crystal & symmetry & method & remark & result \\
\hline
Li2PbZn3O6 & P31m & r²SCAN+rVV10 & - & magnetic moment 0.00 Bohr magnetons per atom \\
tetragonal YSi2(001)/NaCl(100) interface & - & r²SCAN+rVV10 & this method failed a lab check: work of separation & ideal work of separation 0.285 J m⁻² \\
O20 Rh1 Ru4 Sr10 & I4/m & r2SCAN & - & number of 4d electrons per rhodium atom in filled states 7.1; barycentre of the filled part of the Rh 4d band referenced to the Fermi energy -3.32 eV; number of 4d electrons per ruthenium atom in filled states 5.8; barycentre of the filled part of the Ru 4d band referenced to the Fermi energy -4.28 eV; number of 2p electrons per oxygen atom in filled states 5.1; barycentre of the filled part of the O 2p band referenced to the Fermi energy -3.76 eV \\
HfMo & Imma & r2SCAN & - & density of electronic states at ε_F 0.83 per eV per atom \\